Simulation summary

compound  space group  system  functional  result  measured
ordered Si0.5Ge0.5  #156  +2.4% biaxial strain in the (0001) plane  PET-OMAD-S (machine-learned potential)  wavenumber of the lowest-lying optical phonon at the Brillouin zone centre (negative if imaginary) 63.60 cm^-1  -
2H-InCuO2  -  -  PBEsol  wavenumber of the lowest-lying optical phonon at the Brillouin zone centre (negative if imaginary) 36.91 cm^-1; average κ_L at room temperature 25.72 W/(m·K); lattice thermal conductivity κ_⊥ (normal to c) at room temperature 21.81 W/(m·K); κ_L along the c axis at room temperature 33.54 W/(m·K); directionally averaged lattice thermal conductivity at room temperature without isotope scattering 26.24 W/(m·K)  -
Ca2PI  R-3m  -  PBE  wavenumber of the lowest-lying optical phonon at the Brillouin zone centre (negative if imaginary) 61.54 cm^-1; orientationally averaged electronic relative permittivity ε_r,∞ 5.923; long-wavelength refractive index n_∞ averaged over polarisation directions 2.434  -
PbSiO3  #221  on the lattice of PbGeO3  PBEsol  wavenumber of the lowest-lying optical phonon at the Brillouin zone centre (negative if imaginary) -177.7 cm^-1  -
MoGe  #187  -  PBEsol  wavenumber of the lowest-lying optical phonon at the Brillouin zone centre (negative if imaginary) 230.8 cm^-1  -
CuAu-ordered Ga0.5Al0.5As  #115  -  PBEsol  wavenumber of the lowest-lying optical phonon at the Brillouin zone centre (negative if imaginary) 83.35 cm^-1; average κ_L at room temperature 35.90 W/(m·K); lattice thermal conductivity κ_⊥ (normal to c) at room temperature 37.68 W/(m·K); κ_L along the c axis at room temperature 32.35 W/(m·K); directionally averaged lattice thermal conductivity at room temperature without isotope scattering 36.39 W/(m·K)  Ga0.5Al0.5As (alloy, F-43m): thermal conductivity = 11 W/(m K) (alloy)
AlIn2ScN4  #156  -  r2SCAN  wavenumber of the lowest-lying optical phonon at the Brillouin zone centre (negative if imaginary) 70.12 cm^-1  -
NaAs3  #166  -  LDA  wavenumber of the lowest-lying optical phonon at the Brillouin zone centre (negative if imaginary) -93.88 cm^-1  -
NaInSe2  R-3m  -  PBEsol  wavenumber of the lowest-lying optical phonon at the Brillouin zone centre (negative if imaginary) 93.47 cm^-1; average κ_L at room temperature 1.843 W/(m·K); lattice thermal conductivity κ_⊥ (normal to c) at room temperature 2.252 W/(m·K); κ_L along the c axis at room temperature 1.026 W/(m·K); directionally averaged lattice thermal conductivity at room temperature without isotope scattering 1.852 W/(m·K)  -
α-Ti  -  at 9 GPa  GFN1-xTB (tight binding)  wavenumber of the lowest-lying optical phonon at the Brillouin zone centre (negative if imaginary) 156.5 cm^-1  -
AlN  -  -  PW91  wavenumber of the lowest-lying optical phonon at the Brillouin zone centre (negative if imaginary) 238.8 cm^-1; orientationally averaged electronic relative permittivity ε_r,∞ 4.510; long-wavelength refractive index n_∞ averaged over polarisation directions 2.124; extraordinary minus ordinary refractive index 0.052  electronic permittivity = 4.6, refractive index = 2.15 (infrared)
CoAgAl2  Fm-3m  -  r2SCAN  wavenumber of the lowest-lying optical phonon at the Brillouin zone centre (negative if imaginary) 133.3 cm^-1; electron-phonon mass enhancement parameter λ 0.514; average distance an electron travels between collisions at room temperature 8.328 nm  -